First-principles data

ScIn3S6 in R3 | DFT (r2SCAN) | density 4.38 g/cm3 | formation energy with respect to competing phases 38 meV/atom | cohesive energy 3.97 eV atom⁻¹
MoO2(100) covered by Pt3Sn(111) | r²SCAN+rVV10 | interface distance d_int 2.04 Å
Sr10Cu5W2Mo3O30 in P-1 | DFT (r2SCAN) | E above hull 36 meV/atom | cohesive energy 5.55 eV atom⁻¹ | density 6.26 g/cm3 | ΔEf with SOC -2.438 eV atom⁻¹
Mn4P3 in C2/m | PET-OMat-S (machine-learned potential) | mean atomic volume 12 Å³ per atom
In2Al3P5 in R3m, -1% biaxial strain parallel to (0001) | PET-MAD-S 1.6 (machine-learned potential) | mean atomic volume 22 Å³ per atom
RbCdPO4 in P21/m, at 300 K | DFT (r2SCAN) | median mean free path (MFP) of heat-conducting phonons 9.1 nm | median group velocity of heat-carrying phonons 2.0 km s⁻¹ | median τ of heat-carrying phonons 4.3 ps
Cr3GeN in P-421m | DFT (r2SCAN) | L* (CIELAB colour) 74 | CIELAB a* 1 | color parameter b* 3 | CIELAB chroma C* 3
TiCo4Pt in F-43m | DFT (LDA) | near-Fermi-level density of states (DOS, window half-width ≈ 0.2 eV) 1.607 states/eV per atom | spin polarisation of the electronic states near the Fermi level -69.49 % | largest local spin magnetic moment μ_spin 1.396 μ_B
Rb3PdF6 in P21/c | DFT (r2SCAN) | conduction-band effective mass 6.30 m₀
Zn4TeSe3 in P-43m, Zn vacancy, in the growth that favours it most | r²SCAN+rVV10 with HSE06 band edges (remark: further charges may be stable) | defect formation energy at mid-gap 1.29 eV
cubic PbS(100)/cubic Si(100) | r²SCAN+rVV10 with HSE06 band edges | valence band offset of PbS with respect to Si 0.178 eV
CdPdPt2O6 in Cmmm | DFT (r2SCAN) | closest Pd–O contact distance 2.00 Å | closest Pt–O contact distance 2.01 Å | closest Cd–O contact distance 2.30 Å